Formula; Symmetry; Functional; Result
Ba3GdLuS6; R-3c; r²SCAN+rVV10; "principal EFG component V_zz at the Ba site 5.01 ×10²¹ V/m²; barium electric field gradient (EFG) asymmetry parameter 0.45; magnitude of the Ba quadrupole coupling constant 28.6 MHz; highest-frequency Ba NQR line 14.8 MHz; principal EFG component V_zz at the Gd site -17.9 ×10²¹ V/m²; gadolinium electric field gradient (EFG) asymmetry parameter 0.00"
RbPbVS4; P21/m; r²SCAN+rVV10; "principal EFG component V_zz at the V site -1.70 ×10²¹ V/m²; vanadium electric field gradient (EFG) asymmetry parameter 0.28; magnitude of the V quadrupole coupling constant 2.14 MHz; highest-frequency V NQR line 0.456 MHz"
Mn(OH)Br; C2/m; r²SCAN+U+rVV10; "principal EFG component V_zz at the Mn site 3.78 ×10²¹ V/m²; manganese electric field gradient (EFG) asymmetry parameter 0.48; magnitude of the Mn quadrupole coupling constant 30.2 MHz; highest-frequency Mn NQR line 8.70 MHz; principal EFG component V_zz at the O site 10.9 ×10²¹ V/m²; oxygen electric field gradient (EFG) asymmetry parameter 0.17"
Ba2InV3O11; P21/c; r2SCAN; "principal EFG component V_zz at the In site -15.3 ×10²¹ V/m²; indium electric field gradient (EFG) asymmetry parameter 0.80; magnitude of the In quadrupole coupling constant 286 MHz; highest-frequency In NQR line 45.0 MHz"
Ca2Ru2Zn15; R-3m; r2SCAN; "principal EFG component V_zz at the Ca site -0.02 ×10²¹ V/m²; principal EFG component V_zz at the Ru site 10.5 ×10²¹ V/m²; ruthenium electric field gradient (EFG) asymmetry parameter 0.01; magnitude of the Ru quadrupole coupling constant 117 MHz; highest-frequency Ru NQR line 35.0 MHz"
ScGaAl; Pnma; r2SCAN; "principal EFG component V_zz at the Sc site -0.72 ×10²¹ V/m²; scandium electric field gradient (EFG) asymmetry parameter 0.64; magnitude of the Sc quadrupole coupling constant 3.81 MHz; highest-frequency Sc NQR line 0.781 MHz; principal EFG component V_zz at the Ga site 5.45 ×10²¹ V/m²; gallium electric field gradient (EFG) asymmetry parameter 0.11"
Sc8AsP3Se4; R-3m; r2SCAN; "principal EFG component V_zz at the As site 0.04 ×10²¹ V/m²; arsenic electric field gradient (EFG) asymmetry parameter 0.00; magnitude of the As quadrupole coupling constant 0.326 MHz; highest-frequency As NQR line 0.163 MHz; principal EFG component V_zz at the P site 0.15 ×10²¹ V/m²; phosphorus electric field gradient (EFG) asymmetry parameter 0.66"
LaPS; Pnma; r2SCAN; "principal EFG component V_zz at the La site -5.72 ×10²¹ V/m²; lanthanum electric field gradient (EFG) asymmetry parameter 0.66; magnitude of the La quadrupole coupling constant 28.5 MHz; highest-frequency La NQR line 5.83 MHz; principal EFG component V_zz at the P site -13.6 ×10²¹ V/m²; phosphorus electric field gradient (EFG) asymmetry parameter 0.47"